First-principles data

| Crystal | Space group | Functional | Real part of the relative permittivity at 633 nm | Im(ε) at 633 nm |
|---|---|---|---|---|
| Au3Sb2 | #15 | DFT-r2SCAN | -4.1 | 18 |
| Ca5Au4Ge | P4/mmm | DFT-r2SCAN | -8.4 | 4.1 |
| LaPdSn3 | #65 | DFT-r2SCAN | 0.90 | 21 |
| Sc5ZrRh6 | Cmmm | DFT-r2SCAN | -4.4 | 12 |
| Mg3In3Sn2 | #47 | DFT-r2SCAN | -32 | 23 |
| La2Pd4AgGa3 | #115 | DFT-r2SCAN | -6.2 | 10 |
| BaPd5Ge2 | Immm | DFT-r2SCAN | -2.3 | 18 |
| La3Ni3Si | #12 | DFT-r2SCAN | -3.3 | 19 |
| MoFe4Ru | F-43m | DFT-r2SCAN | -3.6 | 37 |
| CaLaCuAl7 | #99 | DFT-r2SCAN | 0.01 | 33 |
| La4Ni2Zn3 | #12 | DFT-r2SCAN | -4.9 | 20 |
| hexagonal Laves phase LuRe2 | - | DFT-r2SCAN | -4.3 | 32 |
| Ti3TaMn | #12 | DFT-r2SCAN | 5.6 | 30 |
| Au5InGa | #123 | DFT-r2SCAN | -19 | 12 |
| YMg6Ag2 | #123 | DFT-r2SCAN | -21 | 20 |
| Li3Zn2Sn4 | #194 | DFT-r2SCAN | 15 | 15 |
| SrNi2In | #160 | DFT-r2SCAN | -7.8 | 15 |
| Au5Ga2Ge2 | #12 | DFT-r2SCAN | -19 | 22 |
| Sc6CoSn2 | P-62m | DFT-r2SCAN | 2.5 | 16 |
| Zr3TiN | #221 | DFT-r2SCAN | -0.64 | 16 |
| Y4Rh3Au | #123 | DFT-r2SCAN | -4.1 | 9.1 |
| NbAs | #109 | DFT-r2SCAN | 9.3 | 22 |
| Sc3NiSi2 | Pnma | DFT-r2SCAN | -0.35 | 15 |
| La2AgZn6 | #225 | DFT-r2SCAN | -15 | 20 |
| Cu12Zn3Si | #123 | DFT-r2SCAN | -14 | 5.9 |
| HfAuIn | #139 | DFT-r2SCAN | 13 | 32 |
| LaIrSbO | #129 | DFT-r2SCAN | 12 | 11 |
| Mg5HfPd6 | #71 | DFT-r2SCAN | -9.3 | 12 |
| Mg4IrPtSn2 | #187 | DFT-r2SCAN | 0.89 | 18 |
| Ca2AuGa | #11 | DFT-r2SCAN | -9.5 | 9.9 |
| Ti2CoNi | #123 | DFT-r2SCAN | 7.2 | 12 |
| SrMgAu2Ge | #44 | DFT-r2SCAN | -3.8 | 13 |